| formula | symmetry | theory | remark | result |
|---|---|---|---|---|
| Sr2MoCrO6 | P4/mmm | LDA | not the ground state | net magnetic moment 1.94 μB per formula unit |
| NaReO2F4 | P-421m | r2SCAN+rVV10 | - | total magnetic moment 0.00 μB per formula unit |
| TaNbN2 | Imm2, no. 44 | r2SCAN | - | net magnetic moment 0.00 μB per formula unit |
| NaSi2N3 | Cmc2_1, no. 36 | r2SCAN | - | net magnetic moment 0.00 μB per formula unit |
| TlMgBr3 | Pnma, no. 62 | HSEsol | - | net moment m per formula unit 0.00 μB |
| Cs2Pd2UTe4 | C2/m, no. 12 | r2SCAN+rVV10 | - | total magnetic moment 0.00 μB per formula unit |
| Zr4Rh | I4/m | r2SCAN | - | total spin moment 0.00 μB per formula unit |
| Mg3AlN3 | R3m, no. 160 | r2SCAN | - | magnetic moment 0.00 μB/formula unit |
| Sr2RuSnO6 | P4/mmm, no. 123 | SCAN | not the ground state; doubtful: a missing or small moment may come from starting with too little spin, or none | net magnetic moment 0.00 μB/formula unit |
| BaGa3SbO5 | P4_1, no. 76 | r2SCAN | - | net magnetic moment 0.00 μB per formula unit |
| LaCoNiAs2 | P4/nmm, no. 129 | r2SCAN | - | total spin moment 0.00 μB/formula unit |
| Ti2Ta3SiC4 | P6_3/mmc, no. 194 | PBE | - | magnetic moment 0.00 μB/formula unit |
| TaBr2F2 | P2_1/c, no. 14 | r2SCAN+rVV10 | - | magnetic moment 0.00 μB per formula unit |
| Mo2Os2N | P63/mmc | r2SCAN | - | magnetic moment per formula unit 0.00 μB |
| Be4Si3S10 | C222, no. 21 | r2SCAN+rVV10 | - | total magnetic moment 0.00 μB per formula unit |
| U2CoSb4 | P-4m2, no. 115 | r2SCAN+rVV10 | - | net magnetic moment 0.00 μB/formula unit |
| MoOF | C2/m | r2SCAN+U+rVV10 | - | magnetic moment 0.00 μB/formula unit |
| GdC2 | Cmcm, no. 63 | r2SCAN | - | total spin moment 0.00 μB per formula unit |
| PrPtIn | Pnma, no. 62 | PBE | 4f moments left out | total magnetic moment per formula unit 0.00 μB |
| Zn3RuO5 | Pnma | r2SCAN | - | total magnetic moment 0.00 μB per formula unit |
| K2AgCuF6 | Fm-3m, no. 225 | HSE06 | - | magnetic moment per formula unit 0.00 μB |
| Ti3B3N | Cmcm, no. 63 | HSE06 | - | total magnetic moment per formula unit 0.00 μB |
| SrAl2Ge2O8 | C2/c, no. 15 | r2SCAN | - | total spin moment 0.00 μB per formula unit |
| La5Ta2O12 | C2/m, no. 12 | r2SCAN | - | net moment 0.00 μB/formula unit |